Calculated properties

According to PET-OMAD-S (machine-learned potential), NaCl-type scandium arsenide (ScAs) (remark: doubtful: differences from other cells or methods may come from unequal k-meshes, smearings or other settings) has a mean linear thermal expansivity at 300 K of 11.28 ppm/°C, a Grüneisen constant γ at 300 K of 1.539, a Cp at 300 K of 47.20 J/(mol K) and a S at 298.15 K of 59.98 J/(mol K). At the DFT-r2SCAN level, Hf₅IrZn₄ (P4/mmm) shows an energy above the hull (EAH) of 45 meV/atom, a cohesive energy (E_coh) of 4.87 eV atom⁻¹, a DOS(EF) of 0.34 per eV per atom, an unenhanced Sommerfeld coefficient γ of 7.9 mJ/(mol K²), a calculated density of 12.7 g/cm^3 and a SOC-corrected formation energy of -0.387 eV atom⁻¹. According to PBEsol+DMFT, Ni2PdPt3Sb6 (R-3) has a linear specific heat coefficient γ of 14.93 mJ/(mol K²). At the DFT-r2SCAN level, La2Pd4Al3 (Cmce) shows an energy above the hull (EAH) of 30 meV/atom, a cohesive energy (E_coh) of 4.76 eV atom⁻¹, a DOS(EF) of 0.63 per eV per atom, an unenhanced Sommerfeld coefficient γ of 13.41 mJ/(mol K²) and a calculated density of 7.50 g/cm^3. At the PBEsol+DMFT level, the (001) face of La₂NiS (Cmcm) (film 4.1 angstroms in thickness) (remark: doubtful: the k-mesh, or the interpolation on it, may be too coarse) shows a linear specific heat coefficient γ of 6.700 mJ/(mol K²). At the DFT-r2SCAN level, HfRu₃Ta₂ (P4/mmm) shows an energy above the hull (EAH) of 67 meV/atom, a cohesive energy (E_coh) of 7.37 eV atom⁻¹, a DOS(EF) of 0.81 per eV per atom, an unenhanced Sommerfeld coefficient γ of 11.46 mJ/(mol K²), a calculated density of 14.49 g/cm^3 and a SOC-corrected formation energy of -0.518 eV atom⁻¹. According to a learned potential, harmonic, at constant volume, without any electrons' part, on a structure that the potential relaxed and DFT didn't, Ga₂O₅Ti (C2/c) has a lattice specific heat Cv at 298 K (harmonic phonons, ML potential) of 146.4 J/(mol K). According to DFT-r2SCAN, CaCuLaSn (F-43m) has an energy above the hull (EAH) of 132 meV/atom, a cohesive energy (E_coh) of 3.77 eV atom⁻¹, a DOS(EF) of 0.30 per eV per atom, an unenhanced Sommerfeld coefficient γ of 2.84 mJ/(mol K²), a calculated density of 5.56 g/cm^3 and a SOC-corrected formation energy of -0.484 eV atom⁻¹.